a Pmmn Cu3Sn (100)/Pnnm FeP2 (010) stack was studied in r2SCAN+rVV10 (remark: this method failed a lab check: work of separation), where its work of separation equals 2.27 J/m². Within r2SCAN, YIr2B2C(110) (I4/mmm) is found to have a work function of 4.06 eV. Within SevenNet-l3i5 (machine-learned potential), Sc2Pt8Bi (P4/mmm) is found to have a volume of 17.8 Å³/atom. A Tl-on-Pb substitution in Pb2B2O5 (P1) (1a (0.57, 0.95, 0.86)) was studied in r2SCAN with HSE06 band edges, where its unpaired electrons (charge +1) equals 0.00, its unpaired electrons (charge 0) equals 1 and its unpaired electrons (charge -1) equals 0.00.